Simulation summary

formula  symmetry  system  theory  remark  result
monoclinic Ca₂MgMoO₆  P2₁/c  -  r²SCAN  -  Mo–O nearest-neighbor distance 1.91 Å; Mg–O nearest-neighbor distance 2.06 Å; Ca–O nearest-neighbor distance 2.32 Å
SrCaYRuO6  Pc  at 600 K  r²SCAN  -  phononic part of the thermal conductivity for heat flow along the crystallographic a axis 1.7 W/m·K; LTC along the b-axis 1.7 W/m·K; c-axis lattice thermal conductivity 1.6 W/m·K
tetragonal TiTa₂AgZnSn₂Ge  I4  -  r²SCAN  -  V/N 18.4 Å3/atom
h-boron nitride  P6₃/mmc  point defect C_B  HSE06  shallow levels aren't counted  maximum stable charge 1 e; most negative thermodynamically stable charge state -1 e
Mg2Pd4Ag3  C2/m  -  r²SCAN  -  intraband plasma frequency 5.79 eV; square root of the mean-square Fermi velocity 8.68 ×10⁵ m/s; resistivity–mean free path product (ρλ) 13.6 ×10⁻¹⁶ Ω m²; ħω_p,min 5.09 eV; maximum Drude plasma frequency 6.54 eV; product of bulk resistivity and mean free path (ρ0λ) along the optimal axis 11.3 ×10⁻¹⁶ Ω m²
trigonal PbSi₉C₂  P3m1  -  HSE06  doubtful: it includes the strain energy of another functional's geometry  formation energy per atom 0.77 eV/atom
Sc3SeS2  Cmcm  -  WC  doubtful: it includes the strain energy of another functional's geometry  ΔH_mix relative to ScS (P63/mmc) and ScSe (P63/mmc) 10.45 meV atom⁻¹
monoclinic BaNiReO₆  C2  -  r2SCAN+U  -  distance to the convex hull 95 meV atom⁻¹; mass per unit volume 6.10 g/cm3; formation energy per atom including spin-orbit coupling -1.972 eV/atom
hexagonal Ca₃RhN₃  P6₃/m  -  HSE06  -  computed Eg 0.59 eV
trigonal Rb₂Na₂Sn₂Sb₂BrCl  P3̄m1  -  strained cells' stresses (r2SCAN+rVV10)  -  longitudinal modulus CL as entered in AMSET 44 GPa
BaNbRuAs2  I-4m2  -  r²SCAN  -  λ at the reflectance dip 560 nm; reflectivity at the dip wavelength 37 %
rhombohedral Sr₃Rh₂O₉  R3̄c  -  r²SCAN  -  Rh–O nearest-neighbor distance 1.83 Å; Sr–O nearest-neighbor distance 2.73 Å